Calculated properties

At the OFR2 level, the Ti-Al-Sn compound Ti₆AlSn (space group Pmm2) (remark: doubtful: it includes the strain energy of another functional's geometry) shows a formation energy per atom of -0.29 eV/atom.
At the r2SCAN+rVV10 level, the Ag-Hg compound Ag₅Hg (space group Cmmm) shows a formation energy per atom of -0.01 eV/atom.
According to LDA, In₂SSe₂ (space group C2/m) has a formation energy per atom of -0.55 eV/atom.
At the PBEsol level, magnesium tin phosphide (MgSnP) (space group P4/nmm) shows a formation energy per atom of -0.29 eV/atom.